First-principles data

hexagonal NbSi2(10-10)/rhombohedral CdCl2(0001) interface by r2SCAN+rVV10 (remark: this method failed a lab check: work of separation) -> work of separation 0.66 J/m^2
cubic ZrB12(111)/rhombohedral Sr3P2O8(0001) interface by r2SCAN+rVV10 (remark: this method failed a lab check: work of separation) -> work of separation 0.89 J/m^2
tetragonal LaOBr(001)/tetragonal InGaP2(100) [zincblende (110)] interface by r2SCAN+rVV10 -> work of separation 0.193 J/m^2, shortest nearest-neighbor distance across the interface 3.41 Å, interface dipole potential -0.271 eV
hexagonal Ti2GaC(0001)/cubic TiC(100) interface by r2SCAN+rVV10 -> work of separation 4.04 J/m^2, shortest nearest-neighbor distance across the interface 2.18 Å, ΔΦ (Ti2GaC relative to TiC) 0.222 eV
L12 HfIr3(100)/cubic Fe(100) interface by r2SCAN+rVV10 -> work of separation 6.60 J/m^2, shortest nearest-neighbor distance across the interface 2.55 Å, ΔΦ (HfIr3 relative to Fe) 1.36 eV
Fm-3m HfO2(111) on R-3m KDyS2(0001) by r2SCAN+rVV10 -> work of separation 0.21 J/m^2, shortest nearest-neighbor distance across the interface 2.87 Å, interface dipole potential 0.83 eV
Cu(111) on C-ended W2C(110) (ζ-Fe2N structure) by r2SCAN+rVV10 -> work of separation 2.86 J/m^2, work of adhesion (limited to the metal's work of cohesion) 2.86 J/m^2, wetting angle 57.3 degrees, separation between the metal and substrate slabs 1.71 Å
R3m BaTiO3(11-20) on Fm-3m PbS(100) by r2SCAN+rVV10 -> work of separation 0.53 J/m^2, shortest nearest-neighbor distance across the interface 2.42 Å, interface dipole potential -0.02 eV
fcc Al(111)/tetragonal Ta2Ni(110) interface by r2SCAN+rVV10 -> work of separation 5.09 J/m^2, shortest nearest-neighbor distance across the interface 2.36 Å, ΔΦ (Al relative to Ta2Ni) -0.24 eV
hexagonal BaAgSb(10-10)/cubic GaN(110) interface by r2SCAN+rVV10 -> work of separation 0.858 J/m^2, shortest nearest-neighbor distance across the interface 2.29 Å, interface dipole potential -0.564 eV
β-Mo2N(001)/rock-salt MgO(100) interface by r2SCAN+rVV10 (remark: this method failed a lab check: work of separation) -> work of separation 2.38 J/m^2
orthorhombic Ca2Si(011)/zinc-blende ZnTe(110) interface by r2SCAN+rVV10 -> work of separation 1.30 J/m^2, shortest nearest-neighbor distance across the interface 2.28 Å, interface dipole potential -2.18 eV
Cmcm CaTi2O4(001) on Fm-3m TiN(100) by r2SCAN+rVV10 -> work of separation 1.81 J/m^2, shortest nearest-neighbor distance across the interface 2.01 Å, ΔΦ (CaTi2O4 relative to TiN) -0.0149 eV
tetragonal Ta5Si3(110)/hexagonal Pr(0001) interface by r2SCAN+rVV10 -> work of separation 3.14 J/m^2, shortest nearest-neighbor distance across the interface 2.95 Å, ΔΦ (Ta5Si3 relative to Pr) 0.75 eV
fluorite ThO2(110)/marcasite-type OsSb2(110) interface by r2SCAN+rVV10 -> work of separation 0.66 J/m^2, shortest nearest-neighbor distance across the interface 2.06 Å, interface dipole potential -1.61 eV
orthorhombic Ba3P4(010)/columbite CaNb2O6(100) interface by r2SCAN+rVV10 -> work of separation 1.29 J/m^2, shortest nearest-neighbor distance across the interface 2.52 Å
P21 HfZrO4(10-2) [ferroelectric hafnia (210)] on Pnna BiTaO4(010) by r2SCAN+rVV10 -> work of separation 1.42 J/m^2, shortest nearest-neighbor distance across the interface 2.05 Å, interface dipole potential 1.34 eV
Fm-3m NaBr(100) on Fm-3m SrS(100) by r2SCAN+rVV10 -> work of separation 0.718 J/m^2, shortest nearest-neighbor distance across the interface 2.87 Å, interface dipole potential 0.174 eV
P42/mnm ZnF2(110) on R-3m RbDyO2(0001) by r2SCAN+rVV10 -> work of separation 0.37 J/m^2, shortest nearest-neighbor distance across the interface 2.99 Å, interface dipole potential 3.08 eV
tetragonal TeO2(100)/tetragonal Ba4As2O(001) interface by r2SCAN+rVV10 -> work of separation 1.84 J/m^2, shortest nearest-neighbor distance across the interface 2.50 Å, interface dipole potential -0.0372 eV
P6/mmm MgB2(0001) on P63mc CdS(10-10) by r2SCAN+rVV10 (remark: this method failed a lab check: work of separation) -> work of separation 1.30 J/m^2
Fm-3m PtSn2(110) on Pnma Na2S5(110) by r2SCAN+rVV10 (remark: this method failed a lab check: work of separation) -> work of separation 0.57 J/m^2
Fm-3m Li2Te(111) on P-3m1 BaMg2As2(0001) by r2SCAN+rVV10 -> work of separation 1.04 J/m^2, shortest nearest-neighbor distance across the interface 2.59 Å, interface dipole potential -0.875 eV
P4/mmm MnGa(001) on Pbam Bi2Al4O9(001), fit 2 by r2SCAN+rVV10 (remark: this method failed a lab check: work of separation) -> work of separation 1.71 J/m^2